DFT results

Ba2GeO2S2 (space group P21/m) / r²SCAN / unit cell volume: 315.0 Å³ / number of atoms in the cell: 14 / volume per atom: 22.50 Å³
Sn2TeS6 (space group P-31m) / rev-vdW-DF2 / unit cell volume: 213.1 Å³ / number of formula units Z: 1
Cu2AlFeS4 (space group I-4) / PET-OMat-S (machine-learned potential) / unit cell volume (16 atoms): 296.9 Å³ / volume per atom: 18.56 Å³
LiPd2Sn (space group Fm-3m) / GGA-PBE / unit cell volume: 256.2 Å³ / number of atoms in the cell: 16
C5Si7 (space group Cm) / GGA-PBEsol / unit cell volume (24 atoms): 288.5 Å³
TiZrSr2O6 (space group Pmm2) / rigid-ion Morse (force field) (remark: doubtful) / unit cell volume: 133.2 Å³ / number of formula units Z: 1
Ge2Bi2Te5 (space group Cm) / PET-OMat-S (machine-learned potential) / unit cell volume (18 atoms): 614.7 Å³
La2SrBaI10 (space group C2) / GGA-PBEsol / unit cell volume: 1060 Å³ / number of atoms in the cell: 28
Mg13BeSn13SiP28 (space group P1) / r2SCANh / unit cell volume: 1352 Å³ / number of atoms in the cell: 56
Cu2MgSiSSe3 (space group Cm) / r²SCAN / unit cell volume (Z = 2): 336.1 Å³
Os2KCsF12 (space group R-3m) / r²SCAN / unit cell volume (hexagonal axes): 799.9 Å³ / number of formula units Z: 3
sodium orthogermanate (space group P-1) / r²SCAN / unit cell volume: 241.7 Å³ / number of atoms in the cell: 18
RbNaAu2SeS (space group Amm2) / HSE / unit cell volume: 366.2 Å³ / number of atoms in the cell: 12 / volume per atom: 30.51 Å³
ScAlN2 (space group P-4m2) / optB86b-vdW / unit cell volume: 49.74 Å³ / number of formula units Z: 1 / volume per atom: 12.44 Å³
MgAg2 (space group Fd-3m) / rVV10 / unit cell volume: 483.5 Å³ / number of atoms in the cell: 24 / volume per atom: 20.15 Å³
AlUSi (space group I-4m2) / r²SCAN / unit cell volume (Z = 4): 247.1 Å³
Ge2Si3C5 (space group R3m) / r²SCAN / unit cell volume (hexagonal axes): 344.2 Å³ / number of atoms in the cell: 30
Zr3C2 (space group P-3m1) / HSE / unit cell volume: 77.79 Å³ / number of formula units Z: 1
AlZnPt2 (space group P4/mmm) / AM05 / unit cell volume (Z = 1): 56.11 Å³
Sc16HfGe15O56 (space group R-3m) / r²SCAN / unit cell volume (hexagonal axes): 2693 Å³ / number of atoms in the cell: 264
Ni8CoMn2Fe (space group P-31m) / HSE / unit cell volume: 143.3 Å³ / number of formula units Z: 1 / volume per atom: 11.94 Å³
Ti6CoCuRh4 (space group I4/mmm) / HSE (remark: doubtful) / unit cell volume (24 atoms): 345.9 Å³
K2CsI3 (space group P-3m1) / PET-MAD-S 1.6+D3(BJ) (machine-learned potential) / unit cell volume (6 atoms): 281.7 Å³ / volume per atom: 46.95 Å³
double perovskite NiMnSm2O6 / PBE+U / unit cell volume (20 atoms): 231.2 Å³
InNaSb4 (space group F222) / r2SCAN+rVV10 / unit cell volume (24 atoms): 823.4 Å³ / volume per atom: 34.31 Å³
WTa2C3 (space group C2/m) / PET-OMAD-S (machine-learned potential) / unit cell volume (24 atoms): 257.0 Å³
Rh2CoFe5 (space group I4/mmm) / GGA-PBEsol / unit cell volume: 194.3 Å³ / number of formula units Z: 2 / volume per atom: 12.15 Å³
Y2Pd2Si (space group C2/m) / GGA-PBEsol / unit cell volume (Z = 2): 195.6 Å³
ZnAu3Sc2Mg2 (space group P-4m2) / r2SCAN+SOC / unit cell volume: 144.3 Å³ / number of atoms in the cell: 8
GaIn5As6 (space group Pm) / PET-OMat-S (machine-learned potential) / unit cell volume: 343.8 Å³ / number of formula units Z: 1
VMnAs2Br2 (space group Pm) / SevenNet-0 (machine-learned potential) (remark: doubtful: it relaxed to a cell whose proportions differ from the given one's by over 8%) / unit cell volume (Z = 1): 122.9 Å³
BiHgBaRb (space group F-43m) / PET-MAD-S 1.6 (machine-learned potential) / unit cell volume (Z = 4): 632.7 Å³